{"compound": "Ba₃Sr₃Sb₂N₂", "space_group": "P6₃/mmc", "system": "hole-type charge carriers", "method": "r²SCAN + spin-orbit coupling", "remark": "The undoped crystal's own electrons and holes change the coefficient by 10 μV/K or more up to 10¹⁸ per cm³ at 900 K, and the second set's often at heavier doping and lower temperature too. Those values hang on the gap, and on giving electrons and holes the same relaxation time. r2SCAN usually makes a gap too narrow. HSE06 gives these bands a gap of 1.25 eV", "Seebeck coefficient at 600 K (doping 1e+18 per cm³) [μV/K]": 476, "Seebeck coefficient at 600 K (doping 1e+19 per cm³) [μV/K]": 287, "Seebeck coefficient at 600 K (doping 1e+20 per cm³) [μV/K]": 144}
{"compound": "Ba₃P₄", "space_group": "Fdd2", "system": "(1 0 0) slab, top layer P, then P and Ba, from the bulk band edges", "method": "r²SCAN+rVV10", "surface electron affinity [eV]": 2.30}
{"compound": "Ta4Sb", "space_group": "I4/m", "method": "r²SCAN", "field gradient Vzz (Ta) [×10²¹ V/m²]": -20.7, "field gradient's asymmetry (Ta)": 0.91, "quadrupole coupling size (Ta) [MHz]": 1587, "highest NQR line (Ta) [MHz]": 310, "field gradient Vzz (Sb) [×10²¹ V/m²]": -5.25, "field gradient's asymmetry (Sb)": 0.00}
{"compound": "rhombohedral Tl₂O(0001)/rhombohedral Al₂O₃(0001) interface", "method": "r²SCAN+rVV10", "work of separation [J/m²]": 0.587, "shortest distance across [Å]": 2.75, "interface dipole [eV]": -0.344}
{"compound": "SrCa₄O₅", "space_group": "C2/m", "method": "r²SCANh", "formation energy [eV per atom]": -3.15}
{"compound": "MoPt₂GeSi₂", "space_group": "Pmc2₁", "method": "r²SCAN", "absorption of a small sphere in water (400 to 700 nm) [μm²/μm³]": 8.9, "absorption of a small sphere in water (700 to 1350 nm) [μm²/μm³]": 4.1}
{"compound": "HfSe₂", "space_group": "I4̄2d", "method": "PBEsol", "remark": "without LO-TO splitting", "highest zone-center phonon frequency [cm⁻¹]": 233}
{"compound": "SrSn2Sb2", "space_group": "R-3m", "method": "r²SCAN+rVV10", "net magnetic moment [μB per atom]": 0.00}